{"formula": "BaPbUCoO6", "sg": "F-43m", "xc": "OFR2", "remark": "another spin order may be lower", "magnetic moment [μB per formula unit]": 1.0}
{"formula": "Ni3Pt3Co2", "sg": "Cm, #8", "xc": "DFT-PBEsol", "remark": "another spin order may be lower", "net magnetic moment [μB/formula unit]": 6.44}
{"formula": "TaVGe2", "sg": "R-3m, #166", "xc": "TPSS", "remark": "another spin order may be lower", "magnetic moment per formula unit [μB]": 1.16}
{"formula": "Zn3Au9Pr", "sg": "C2/m, #12", "xc": "DFT-r2SCAN", "remark": "4f moments left out", "magnetic moment per formula unit [μB]": 0.00}
{"formula": "SnZrO4", "sg": "Cmmm, #65", "xc": "r²SCANh", "M_tot per f.u. [μB]": 0.00}
{"formula": "MnSO4·H2O", "sg": "C2/c", "xc": "r²SCAN+U+rVV10", "total spin moment [μB per formula unit]": 0.00}
{"formula": "Nb2Sc3Li3C4", "sg": "R-3m, #166", "xc": "DFT-r2SCAN", "magnetic moment per formula unit [μB]": 0.75}
{"formula": "MnHgK2F6", "sg": "Fm-3m, #225", "xc": "DFT-r2SCAN", "total spin moment [μB per formula unit]": 0.00}
{"formula": "ScH6B", "sg": "Pban, #50", "xc": "r²SCAN+rVV10", "total spin moment per formula unit [μB]": 0.00}
{"formula": "CrAsTe", "sg": "P213, #198", "xc": "DFT-PBEsol", "magnetic moment [μB per formula unit]": 3.0}
{"formula": "C18H22CuN4O8S2", "sg": "P-1, #2", "xc": "r²SCAN+rVV10", "total spin moment [μB/formula unit]": 1.00}
{"formula": "GaCoFe2", "sg": "P4/mmm, #123", "xc": "DFT-r2SCAN", "magnetic moment [μB per formula unit]": 6.87}
{"formula": "ZnMgO2", "sg": "P3m1, #156", "xc": "DFT-HSE06", "magnetic moment [μB per formula unit]": 0.00}
{"formula": "Mo3TiZr2", "sg": "P63/mmc, #194", "xc": "DFT-PBE", "M_tot [μB per formula unit]": 0.00}
{"formula": "HgCuKS2", "sg": "P21/m, #11", "xc": "DFT-r2SCAN", "magnetic moment per formula unit [μB]": 0.00}
{"formula": "CdSe2O5", "sg": "C2/c, #15", "xc": "DFT-HSE06", "magnetic moment [μB per formula unit]": 0.00}
{"formula": "LiCd2AlS4", "sg": "P21", "xc": "r²SCAN+rVV10", "net moment [μB/formula unit]": 0.00}
{"formula": "Au5VAs", "sg": "P4/mmm, #123", "xc": "DFT (LDA)", "remark": "not the ground state", "total spin moment per formula unit [μB]": 2.38}
{"formula": "AgMg2EuSi", "sg": "I4mm, #107", "xc": "PBEsol+SOC", "remark": "another spin order may be lower", "M_tot per f.u. [μB]": 6.86}
{"formula": "Gd2B3C2", "sg": "Cmmm, #65", "xc": "rev-vdW-DF2+U", "remark": "other calculations of this phase find no net moment", "total spin moment [μB/formula unit]": 14.35}
{"formula": "IrMnMoSi", "sg": "Imm2, #44", "xc": "DFT-r2SCAN", "remark": "doubtful; another spin order may be lower", "magnetic moment per formula unit [μB]": 2.07}
{"formula": "Ta2FeScO8", "sg": "Imm2, #44", "xc": "DFT-PBE", "remark": "another spin order may be lower", "magnetic moment [μB per formula unit]": 5.00}
{"formula": "Lu2FeS4", "sg": "Fd-3m", "xc": "DFT-r2SCAN", "magnetic moment [μB/formula unit]": 0.00}
{"formula": "ThY6CaC10", "sg": "Pm, #6", "xc": "DFT-r2SCAN", "net moment per formula unit [μB]": 0.00}